Simulation summary

formula  symmetry  case  experiment  functional  remark  static k value
BaYCuS$_3$  No. 63  -  -  DFT-r2SCAN  -  14.1
CaMg$_2$MnS$_4$  No. 139  -  -  r²SCAN and HSE06  -  22.7
Mg3Zn4O7  R3m  -  -  DFT-PBEsol  doubtful  8.1
MnTa2O6  P42/mnm  -  MnTa2O6 (Pbcn): static permittivity 20.3 (ceramic, at microwave frequency)  r²SCAN+U and HSE06  -  35.0
Sr$_3$S$_2$Se  No. 164  -  -  DFT-PBEsol  -  11.5
K$_2$GeSeTe  No. 11  -  -  DFT-PBEsol  doubtful  12.9
Li$_2$YO$_6$I  No. 148  at 8 gigapascals  -  DFT-r2SCAN  -  11.8
Sc$_2$Te$_3$  No. 11  -  -  r²SCAN and r²SCAN+rVV10  -  19.1